Lu(OH)2Cl (space group Pnma), at 300 K by r2SCAN+rVV10 -> third-order force as a percentage of the second-order force for classical thermal displacements 17
TlRaIO6 (space group P312), at 600 K by DFT-r2SCAN -> third-order force as a percentage of the second-order force for classical thermal displacements 19, % of heat-carrying phonon scattering from 4ph processes 22, percentage contribution of tunneling to thermal conductivity 27
Ca₃WO₆ (tricalcium tungstate) (space group R3̄), 300 K by DFT-r2SCAN -> third-order force as a percentage of the second-order force for classical thermal displacements 16, % of heat-carrying phonon scattering from 4ph processes 3, percentage contribution of tunneling to thermal conductivity 7
CaMnRuO₆ (space group P312), 300 K by r2SCAN+U -> third-order force as a percentage of the second-order force for classical thermal displacements 16, % of heat-carrying phonon scattering from 4ph processes 4, percentage contribution of tunneling to thermal conductivity 5
MgHgTe₂ (space group R3m), 300 K by r2SCAN+rVV10 -> third-order force as a percentage of the second-order force for classical thermal displacements 27, % of heat-carrying phonon scattering from 4ph processes 35, percentage contribution of tunneling to thermal conductivity 5
L12 Ni₃Ge (space group Pm3̄m), 300 K by DFT-r2SCAN -> third-order force as a percentage of the second-order force for classical thermal displacements 17, % of heat-carrying phonon scattering from 4ph processes 12, percentage contribution of tunneling to thermal conductivity 3
zircon-type neodymium orthovanadate, 600 K by DFT-r2SCAN -> third-order force as a percentage of the second-order force for classical thermal displacements 20, % of heat-carrying phonon scattering from 4ph processes 13, percentage contribution of tunneling to thermal conductivity 9
Ho(SeO₃)Cl (space group Pnma), 600 K by DFT-r2SCAN -> third-order force as a percentage of the second-order force for classical thermal displacements 22, % of heat-carrying phonon scattering from 4ph processes 31, percentage contribution of tunneling to thermal conductivity 28
Pd₇Se₂ (space group P2₁/c), 300 K by DFT-r2SCAN -> third-order force as a percentage of the second-order force for classical thermal displacements 27, % of heat-carrying phonon scattering from 4ph processes 16, percentage contribution of tunneling to thermal conductivity 50
MnGeTeO₆ (space group P312), 600 K by r2SCAN+U -> third-order force as a percentage of the second-order force for classical thermal displacements 17, % of heat-carrying phonon scattering from 4ph processes 9, percentage contribution of tunneling to thermal conductivity 8
tokyoite (Ba₂MnV₂O₈(OH)), 300 K by r2SCAN+U -> third-order force as a percentage of the second-order force for classical thermal displacements 16, % of heat-carrying phonon scattering from 4ph processes 20, percentage contribution of tunneling to thermal conductivity 25
Mg₃MnO₂(BO₃)₂ (space group C2/m), 600 K by r2SCAN+U -> third-order force as a percentage of the second-order force for classical thermal displacements 18, % of heat-carrying phonon scattering from 4ph processes 10, percentage contribution of tunneling to thermal conductivity 7
CrSbO5 (space group C2/c), at 600 K by r2SCAN+U -> third-order force as a percentage of the second-order force for classical thermal displacements 22, % of heat-carrying phonon scattering from 4ph processes 23, percentage contribution of tunneling to thermal conductivity 11
Ca2Zn2As3 (space group C2/m), at 300 K by DFT-r2SCAN -> third-order force as a percentage of the second-order force for classical thermal displacements 22, % of heat-carrying phonon scattering from 4ph processes 7, percentage contribution of tunneling to thermal conductivity 11
BaIn₂Te₂S₂ (space group Cccm), 300 K by r2SCAN+rVV10 -> third-order force as a percentage of the second-order force for classical thermal displacements 20, % of heat-carrying phonon scattering from 4ph processes 13, percentage contribution of tunneling to thermal conductivity 7
La2O2(O2) (space group C2/m), at 300 K by DFT-r2SCAN -> third-order force as a percentage of the second-order force for classical thermal displacements 18, % of heat-carrying phonon scattering from 4ph processes 5, percentage contribution of tunneling to thermal conductivity 2
Sr₃Ni₂O₆ (space group R3̄c), 300 K by r2SCAN+U -> third-order force as a percentage of the second-order force for classical thermal displacements 15, % of heat-carrying phonon scattering from 4ph processes 4, percentage contribution of tunneling to thermal conductivity 8
KAlAs₂O₇ (space group P1̄), 300 K by DFT-r2SCAN -> third-order force as a percentage of the second-order force for classical thermal displacements 14, % of heat-carrying phonon scattering from 4ph processes 16, percentage contribution of tunneling to thermal conductivity 23
YRhTeO6 (space group P-31c), at 300 K by DFT-r2SCAN -> third-order force as a percentage of the second-order force for classical thermal displacements 13, % of heat-carrying phonon scattering from 4ph processes 3, percentage contribution of tunneling to thermal conductivity 2
MgZnNiF₆ (space group P3̄1c), 600 K by r2SCAN+U -> third-order force as a percentage of the second-order force for classical thermal displacements 29, % of heat-carrying phonon scattering from 4ph processes 10, percentage contribution of tunneling to thermal conductivity 22
MgPdF₆ (space group P3̄1c), 300 K by DFT-r2SCAN -> third-order force as a percentage of the second-order force for classical thermal displacements 16, % of heat-carrying phonon scattering from 4ph processes 7, percentage contribution of tunneling to thermal conductivity 6
4H-germanium, 600 K by DFT-r2SCAN -> third-order force as a percentage of the second-order force for classical thermal displacements 21, % of heat-carrying phonon scattering from 4ph processes 15, percentage contribution of tunneling to thermal conductivity 1
BaIn₂O₄ (space group Pnma), 300 K by DFT-r2SCAN -> third-order force as a percentage of the second-order force for classical thermal displacements 17, % of heat-carrying phonon scattering from 4ph processes 4, percentage contribution of tunneling to thermal conductivity 7
ZnBeSi₂N₄ (space group I4̄), 600 K by DFT-r2SCAN -> third-order force as a percentage of the second-order force for classical thermal displacements 16, % of heat-carrying phonon scattering from 4ph processes 6, percentage contribution of tunneling to thermal conductivity 2
Fe₃Al₂Si₃ (space group P1̄), 600 K by DFT-r2SCAN -> third-order force as a percentage of the second-order force for classical thermal displacements 16, % of heat-carrying phonon scattering from 4ph processes 7, percentage contribution of tunneling to thermal conductivity 11
CsKCa₂Sb₂ (space group P4mm), 300 K by r2SCAN+rVV10 -> third-order force as a percentage of the second-order force for classical thermal displacements 21, % of heat-carrying phonon scattering from 4ph processes 15, percentage contribution of tunneling to thermal conductivity 7
TiMnPtAl (space group F4̄3m), 600 K by DFT-r2SCAN -> third-order force as a percentage of the second-order force for classical thermal displacements 15, % of heat-carrying phonon scattering from 4ph processes 5, percentage contribution of tunneling to thermal conductivity 1
CaZn₂N₂ (space group P3̄m1), 600 K by DFT-r2SCAN -> third-order force as a percentage of the second-order force for classical thermal displacements 27, % of heat-carrying phonon scattering from 4ph processes 13, percentage contribution of tunneling to thermal conductivity 8
Rh₂(SO₄)₃ (dirhodium trisulfate) (space group R3̄), 300 K by DFT-r2SCAN -> third-order force as a percentage of the second-order force for classical thermal displacements 14
LiOsF₆ (space group R3̄), 300 K by DFT-r2SCAN -> third-order force as a percentage of the second-order force for classical thermal displacements 18, % of heat-carrying phonon scattering from 4ph processes 19, percentage contribution of tunneling to thermal conductivity 14
AgRhSnS₄ (space group Imma), 600 K by DFT-r2SCAN -> third-order force as a percentage of the second-order force for classical thermal displacements 23, % of heat-carrying phonon scattering from 4ph processes 13, percentage contribution of tunneling to thermal conductivity 9
SiSeS (space group Cmmm), 600 K by r2SCAN+rVV10 -> third-order force as a percentage of the second-order force for classical thermal displacements 22, % of heat-carrying phonon scattering from 4ph processes 30, percentage contribution of tunneling to thermal conductivity 4